Calculated properties

TiVCo2 (space group Pmm2) by DFT-PBE => volume of the unit cell 49.76 Å³, number of atoms in the cell 4
Si (space group Ia-3) by DFT-r2SCAN => conventional cell volume 293.8 Å³, number of atoms in the cell 16
chalcopyrite ZnGeAs2 (space group I-42d) by OFR2 => volume of the unit cell (Z = 4) 354.4 Å³
Ti5Al3 (space group Cmmm) by DFT-r2SCAN => unit cell volume 261.3 Å³, number of formula units Z 2
MgFeO2 (space group Pmma) by r²SCAN+U => cell volume V 78.64 Å³, number of atoms in the cell 8, volume per atom 9.830 Å³
RhIrSi (space group F-43m) by DFT-r2SCAN => volume of the conventional unit cell 174.8 Å³, number of atoms in the cell 12
V6GaGe (space group Pm-3) by DFT-r2SCAN => volume of the conventional unit cell 108.4 Å³, number of atoms in the cell 8
NiPdGe (space group P-62m) by SevenNet-0 (machine-learned potential) => unit cell volume (9 atoms) 124.1 Å³
C2N2S3 (space group Pnma) by SevenNet-l3i5+D3(BJ) (machine-learned potential) (remark: doubtful: it relaxed to a cell whose proportions differ from the given one's by over 8%) => volume of the conventional unit cell 507.8 Å³, number of formula units Z 4, volume per atom 18.14 Å³
Bi2MnCrO6 (space group P1) by r²SCAN+U => unit cell volume (10 atoms) 123.2 Å³, volume per atom 12.32 Å³
PtCu5 (space group P4/mmm) by r²SCAN+SOC => volume of the conventional unit cell 72.86 Å³, number of formula units Z 1, volume per atom 12.14 Å³
bulk Janus 3R-MoSSe by PBE+D3(BJ) => volume of the unit cell (hexagonal axes) 164.7 Å³, number of formula units Z 3